Simulation summary

orthorhombic calcium lanthanum zinc silicide (Ca2LaZn4Si4) (space group Immm) / r2SCAN / reflectance (450 nm) 53 % / reflectance (550 nm) 44 % / reflectance (633 nm) 44 % / reflectance (650 nm) 43 %
orthorhombic Ca-Mg-In compound CaMg6In6 (space group Immm) / r2SCAN / reflectance (450 nm) 78 % / reflectance (550 nm) 78 % / reflectance (633 nm) 76 % / reflectance (650 nm) 76 %
tetragonal Ti-Nb-Zn compound TiNb2Zn (space group P4mm) / r2SCAN / reflectance (450 nm) 57 % / reflectance (550 nm) 56 % / reflectance (633 nm) 59 % / reflectance (650 nm) 60 %
hexagonal uranium cobalt boride (UCo3B2) (space group P6/mmm) / r2SCAN / reflectance (450 nm) 57 % / reflectance (550 nm) 56 % / reflectance (633 nm) 58 % / reflectance (650 nm) 58 %